First-principles data

* zinc-blende AlP in F-43m: GGA-PBE unit-cell volume 168.7 Å³, number of atoms in the cell 8
* La₂RuAlO₆ in P4/mmm, no. 123: r²SCAN unit-cell volume (10 atoms) 116.1 Å³
* Ti₂GeN in R3̄m, no. 166: PET-OMAD-S (machine-learned potential) unit-cell volume (hexagonal axes, 12 atoms) 152.0 Å³
* SrHfO3 in Cmcm: mBEEF unit-cell volume (Z = 4) 269.5 Å³
* ordered Ga₀.₅Al₀.₅Te₀.₁₂₅Se₀.₃₇₅S₀.₅ in P3m1, no. 156: rev-vdW-DF2 unit-cell volume (16 atoms) 386.4 Å³
* InCl in Fm3̄m, no. 225: WC unit-cell volume (8 atoms) 245.3 Å³
* In₆B in Cm, no. 8: r²SCAN unit-cell volume (154 atoms) 3953 Å³, volume per atom 25.67 Å³
* MgNb₃ in Pm3̄n, no. 223: GGA-PBEsol unit-cell volume 142.7 Å³, number of atoms in the cell 8
* TiNbAl₆ in Cmmm, no. 65: LDA unit-cell volume 243.5 Å³, number of formula units Z 2
* Cd₂SnSiAs₄ in I4̄2m, no. 121: MACE-MPA-0 (machine-learned potential) unit-cell volume 434.1 Å³, number of formula units Z 2
* V₂SiO₇ in P6₃/m, no. 176: r²SCAN unit-cell volume (Z = 2) 293.6 Å³
* ZnScSe₂ in R3̄m, no. 166: GGA-PBEsol unit-cell volume (hexagonal axes, Z = 3) 236.5 Å³
* Mg₃Hg₃Se₅Te in P3m1, no. 156: GGA-PBEsol unit-cell volume (Z = 1) 341.7 Å³
* CaIrGaMg in R3m, no. 160: GGA-PBEsol unit-cell volume (hexagonal axes, Z = 3) 261.1 Å³
* PtPd₂Al in P4/mmm, no. 123: r²SCAN unit-cell volume (Z = 1) 58.39 Å³, volume per atom 14.60 Å³
* scheelite-type GdVO₄: r²SCAN unit-cell volume (24 atoms) 292.4 Å³